First-principles data

With r²SCAN, we obtain for intermetallic TaIrZn [Cmcm] a cell volume (Z = 4) of 188.0 Å³ and a volume per atom of 15.67 Å³. Calculations on CaNiO3 [P63mc] with PBEsol yield a unit cell volume (Z = 2) of 110.9 Å³. With SevenNet-0 (machine-learned potential), we obtain for MoSn3S7Te [R3m] a unit cell volume (hexagonal axes) of 896.4 Å³ and a number of formula units Z of 3. Calculations on Zn2GeO4 [Cmmm] with TPSS yield a volume of the conventional unit cell (Z = 2) of 149.8 Å³ and a volume per atom of 10.70 Å³. With r²SCAN, we obtain for Al3NbO4(PO4)2 [P31] a unit cell volume of 780.3 Å³ and a number of formula units Z of 3. Calculations on the cesium titanium telluride Cs2TiTe3 [Cmcm] with r2SCAN+rVV10 yield a cell volume V of 1002 Å³ and a number of atoms in the cell of 24. Calculations on cubic LaGaO3 with r²SCAN yield a unit cell volume of 58.35 Å³ and a number of atoms in the cell of 5. With PBEsol, we obtain for RhPt5 [P4/mmm] a cell volume V of 88.66 Å³, a number of atoms in the cell of 6 and a volume per atom of 14.78 Å³.